DFT-r2SCAN run on beta-manganous sulfide finished: spin moment of manganese = 4.12 μB; vs lab value: ordered moment = 5 μB (β, zinc blende, for Mn)